{"compound": "Ca2Co3Ga9", "space_group": "C2/c", "method": "r²SCAN", "density of states at the Fermi level [per eV per atom]": 0.38}
{"compound": "rhombohedral PdV2N", "space_group": "R3m", "method": "r²SCAN", "density of states at the Fermi level [per eV per atom]": 0.58}
{"compound": "TiNiP2", "space_group": "P4/nmm", "method": "r²SCAN", "density of states at the Fermi level [per eV per atom]": 0.25}
{"compound": "orthorhombic Al3AuV4", "space_group": "Immm", "method": "r²SCAN", "density of states at the Fermi level [per eV per atom]": 0.57}
{"compound": "monoclinic Cu2NiY8", "space_group": "C2/m", "method": "r²SCAN", "density of states at the Fermi level [per eV per atom]": 0.76}
{"compound": "orthorhombic Al6Fe6Zr", "space_group": "Immm", "method": "r²SCAN", "density of states at the Fermi level [per eV per atom]": 0.45}
{"compound": "MgAg3In", "space_group": "P21/c", "method": "r²SCAN", "density of states at the Fermi level [per eV per atom]": 0.31}
{"compound": "orthorhombic Ag3Ba6O", "space_group": "Cmc21", "method": "r²SCAN", "density of states at the Fermi level [per eV per atom]": 0.85}
{"compound": "rhombohedral Sn4PtCo2", "space_group": "R-3m", "method": "r²SCAN", "density of states at the Fermi level [per eV per atom]": 0.52}
{"compound": "orthorhombic MnTi2Hf", "space_group": "Immm", "method": "r²SCAN", "density of states at the Fermi level [per eV per atom]": 0.61}
{"compound": "rhombohedral Mn7Cr2Zr3", "space_group": "R-3m", "method": "r²SCAN", "density of states at the Fermi level [per eV per atom]": 0.73}
{"compound": "cubic PtRhTiSc", "space_group": "F-43m", "method": "r²SCAN", "density of states at the Fermi level [per eV per atom]": 0.95}